First-principles data

Task: estimate the r²SCAN+rVV10 result for GdPSe2S2 (P-1).
Answer: monolayer thickness excluding van der Waals radii 5.30 Å, interlayer spacing in the crystal 6.87 Å and min. interlayer contact length 3.63 Å